HSE06 predicts that monoclinic ScKGe₂O₆ (C2/c, no. 15) (wavelength: 589) has a refractive index n at 589 nm from the HSE06 band structure of 1.75 and an optical birefringence at a wavelength of 589 nm based on the HSE06 electronic structure of 0.046.